Calculated properties

Mo3IrPt2 in P2/m | PBEsol+DMFT | largest lasting moment of a d shell in the paramagnet 0.097 μB | largest instantaneous moment of a d shell 1.765 μB | mass enhancement of the quasiparticles 1.085
Mg6InSn in P-6m2 | r2SCAN | bulk modulus 46 GPa